Simulation summary

Formula & Symmetry & Method & Net magnetic moment [μB/atom] \\
\hline
TlCuZrF7 & Cmcm & r2SCAN+U & 0.00 \\